1. trigonal BaLaZn3In (P3m1): HSE06 lowest optical phonon at the zone centre (negative if imaginary) 40.82 cm⁻¹
2. monoclinic NbWTe4 (Cm): r2SCAN+rVV10 layer thickness between outermost nuclei 4.26 Å, layer spacing in the crystal 6.78 Å, shortest contact between layers 3.74 Å
3. cubic Cs2TlYbF6 (Fm-3m): r²SCAN other spins edge below the valence band top 0.29 eV, other spins edge above the conduction band bottom 3.94 eV
4. trigonal Ti5Mn7 (P-3m1): r²SCAN shear modulus 68 GPa, Young's modulus 150 GPa
5. orthorhombic Ni2InSn (Pmm2): r²SCAN mean Bader basin volume (Ni) 13.3 Å³, mean Bader basin volume (In) 19.3 Å³, mean Bader basin volume (Sn) 22.1 Å³
6. tetragonal LuAg2 (I4/mmm): HSE06 lowest optical phonon at the zone centre (negative if imaginary) 110.8 cm⁻¹
7. tetragonal MgZn2MoN4 (I-42m): r²SCAN (remark: signs depend on the cell's orientation) ions' part of the Pockels coefficient (r63) 0.69 pm/V, ions' part of the Pockels coefficient (r41) 0.31 pm/V
8. Tl2O (R-3m), holes: HSE06 + spin-orbit coupling Seebeck coefficient at 900 K (doping 1e+18 per cm³) 204 μV/K, Seebeck coefficient at 900 K (doping 1e+19 per cm³) 513 μV/K, Seebeck coefficient at 900 K (doping 1e+20 per cm³) 332 μV/K, Seebeck coefficient at 900 K (doping 1e+21 per cm³) 154 μV/K
9. monoclinic YMn4B4 (P2/c): r²SCAN elastic constant (C11) 278 GPa, elastic constant (C12) 36.9 GPa, elastic constant (C13) 120 GPa, elastic constant (C22) 471 GPa, elastic constant (C23) 27.8 GPa, elastic constant (C33) 316 GPa
10. monoclinic CaYAuSe3 (P21/m): r²SCAN states at the Fermi level 0.009 per eV per atom
11. P-6m2 TaN(10-10) on Im-3m W(100): r2SCAN+rVV10 work of separation 3.72 J/m², shortest distance across 2.03 Å, contact potential 1.12 eV
12. Ga7AlAs8 (F-43m), As on Al's site, in the growth that favours it most: r2SCAN with HSE06 band edges (remark: further charges may be stable) formation energy with Fermi level in mid gap 1.48 eV
13. Zn2GeSiP4 (I-4), As on Si's site: r2SCAN with HSE06 band edges zero phonon line (hole capture at charge 0) 1.38 eV, relaxation energy (hole capture at charge 0) 0.19 eV, mean phonon energy (hole capture at charge 0) 36 meV, lower bound on the Huang Rhys factor (hole capture at charge 0) 5.2, classical barrier to nonradiative capture (hole capture at charge 0) 1.91 eV, emission peak if radiative (hole capture at charge 0) 1.20 eV
14. monoclinic BiGaIr2S6 (P21/m): r2SCAN shifted to the HSE06 gap + spin-orbit coupling calculated onset above band gap 0.13 eV, onset of direct absorption at 10 per μm 2.12 eV, direct absorption at 589 nm 9.8 per μm, efficiency of an ideal solar cell 0.5 μm thick by direct absorption 26.1 %
15. ZrTiNb2N2 (Pm): r²SCAN density 7.111 g/cm³, mean distance to the nearest neighbour 2.143 Å, lattice constant a 4.948 Å, lattice constant b 3.056 Å, lattice constant c 5.454 Å, β of the conventional cell 91.94 °
16. Mg3WIr4 (P4/mmm): r²SCAN formation energy -0.42 eV/atom